## Ti<sub>3</sub>O(PO<sub>4</sub>)<sub>3</sub> [P2<sub>1</sub>/m]
r2SCAN, harmonic, at constant volume results
harmonic heat capacity at 298 K by r2SCAN: 308 J/(mol K)

## LuCuSe<sub>2</sub> [P3m1]
r2SCAN, harmonic, at constant volume results
harmonic heat capacity at 298 K by r2SCAN: 96.0 J/(mol K)